compound, space group, case, method, remark, result
rhombohedral TiBaO3, R3m, electrons as charge carriers, HSE06 + spin-orbit coupling, -, Seebeck coefficient at 300 K and a carrier concentration of 1e+18 cm⁻³ -643 μV K⁻¹; Seebeck coefficient at 300 K and a carrier concentration of 1e+19 cm⁻³ -446 μV K⁻¹; Seebeck coefficient at 300 K and a carrier concentration of 1e+20 cm⁻³ -254 μV K⁻¹; Seebeck coefficient at 300 K and a carrier concentration of 1e+21 cm⁻³ -103 μV K⁻¹
BiInMg3, Cmcm, -, r²SCAN+rVV10, -, worst-axis resistivity scaling figure of merit ρ_0 × λ 24.5 ×10⁻¹⁶ Ω m²
Nb6ScTl2Cl18, R-3, -, r²SCAN, -, total spin magnetic moment with spin-orbit coupling 0.99 μB per formula unit
Re3As7, Im-3m, -, r²SCAN, -, mean Re on-site force constant 252 N/m; mean As on-site force constant 177 N/m
rhombohedral Al2O3(01-12)/cubic TaN(100), -, -, r²SCAN+rVV10, an idealized interface; this method failed its lab check, relaxed-ion interfacial 1/C -1.1 m²/F; excess equivalent oxide thickness Δt_eq with ions relaxed in the field -0.4 Å
Si2TeS2, Cc, -, strained cells' stresses (r²SCAN+rVV10), -, longitudinal modulus C_L as entered in AMSET 21 GPa
MgGeO3(110)/RuAl2(111), -, -, r²SCAN+rVV10, -, interfacial work of separation 1.32 J/m2; minimum distance across the interface d_min 1.74 Å; interface dipole potential -0.700 eV
C13H8ClCuN5O, P21/m, -, r²SCAN+rVV10, -, V_zz(Cu) -7.70 ×10²¹ V/m²; (V_xx − V_yy)/V_zz at the Cu site 0.58; magnitude of e²qQ/h at the Cu site 40.9 MHz; maximum copper nuclear quadrupole resonance (NQR) frequency 21.6 MHz; V_zz(O) -15.7 ×10²¹ V/m²; (V_xx − V_yy)/V_zz at the O site 0.15